At the r2SCAN level, Ba₂InPO₆ in Fm3̄m, #225 (+2.25% (001) biaxial strain) shows a volume of 12.7 Å³ per atom.

At the r²SCAN+rVV10 level, the tetragonal CuAl₂(101)/wurtz-stannite Cu₂CdSiS₄(010) interface (remark: this method failed a lab check: work of separation) shows a work of separation of 0.91 J/m².

According to r2SCAN, cryolite-type sodium hexafluorogallate has a mean phonon frequency (Na) of 196 cm-1, a mean phonon frequency (Ga) of 262 cm-1 and a mean phonon frequency (F) of 288 cm-1.

According to a dielectric-dependent hybrid + spin-orbit coupling, the KTaₓNb₁₋ₓO₃ (x = 0.25)/SrHfₓSn₁₋ₓO₃ (x = 0.75) heterojunction, (001) orientation, at the in-plane lattice constant of SrHf₀.₇₅Sn₀.₂₅O₃ (remark: this method failed a lab check: barrier for electrons) has an electron barrier from the first layer into the second of 3.027 eV.

According to r²SCAN+rVV10, CsAu₂Cd₂ in I4/mmm, #139 has a formation energy of -0.21 eV per atom.

According to r2SCAN, RaPtTeO₆ in P312, #149 has a field gradient Vzz (Ra) of -44.3 ×10²¹ V/m², a field gradient's asymmetry (Ra) of 0.00, a field gradient Vzz (Te) of 6.83 ×10²¹ V/m², a field gradient's asymmetry (Te) of 0.00, a field gradient Vzz (O) of -12.8 ×10²¹ V/m² and a field gradient's asymmetry (O) of 0.71.

At the r2SCAN level, BaMgPtZn2 in Imm2 shows a states at the Fermi level of 0.47 per eV per atom.

According to r2SCAN, the Mössbauer hyperfine parameters of 99Ru in FeRuIr₃ in C2/m, #12 has an isomer shift against Ru metal (Ru) of -0.14 mm/s, a quadrupole coupling (Ru) of 0.08 mm/s, a field gradient Vzz (Ru) of 1.04 ×10²¹ V/m² and a field gradient's asymmetry (Ru) of 0.08.

When SnF2 (C2/c) is measured, the cohesive energy is 3.81 eV per atom (heats of formation). When SnF2 (monoclinic, C2/c) is measured, the density is 4.85 g/cm³ and the formation enthalpy is -649 kJ/mol. At the r2SCAN level, beta-stannous fluoride in P2₁2₁2₁, #19 shows an energy above hull of 8 meV/atom, a cohesive energy of 4.07 eV/atom, a density of 4.75 g/cm³ and a formation energy with spin-orbit coupling of -2.387 eV/atom.

At the r²SCAN+U and HSE06 level, KCr(SO4)2 in P-3 shows a strongest infrared line of 1028 cm-1, a strongest infrared line's intensity of 5439 km/mol, a total infrared intensity of 9320 km/mol and a highest polar longitudinal frequency of 1287 cm-1.

At the PBEsol level, A15 Mo3Sn in Pm-3n shows a highest zone-centre vibration of the computed cell of 244.1 cm⁻¹, a Poisson's ratio (Hill average) of 0.296, a longitudinal speed of sound in a polycrystal of 6.071 km/s, a transverse speed of sound in a polycrystal of 3.268 km/s and an elastic Debye temperature of 428.8 K.

At the r²SCAN+rVV10 level, C₆H₄CaN₂O₅ in P2₁/c, #14 shows a shear modulus of 12.3 GPa, a Young's modulus of 32.5 GPa, a Poisson ratio of 0.32, a density of 1.95 g/cm³, a hydrostatic bulk modulus of 24.3 GPa and a universal anisotropy index of 5.9.